compound & space group & functional & result \\
\hline
NiCo$_{2}$W$_{3}$Ti$_{6}$ & Cmmm, No. 65 & PET-OMat-S (machine-learned potential) & unit cell volume 353.3 Å³; number of formula units Z 2; volume per atom 14.72 Å³ \\
MnCeH$_{5}$ & Cmcm, No. 63 & r2SCAN & unit cell volume 238.0 Å³; number of atoms in the cell 28 \\